## La4RuAg3 in Pmm2, no. 25
GGA-PBEsol results
volume of the unit cell (Z = 1): 209.4 Å³
volume per atom: 26.17 Å³

## TaSbO4 in Pna2_1, no. 33
r2SCAN meta-GGA results
volume of the unit cell: 325.4 Å³
number of atoms in the cell: 24
volume per atom: 13.56 Å³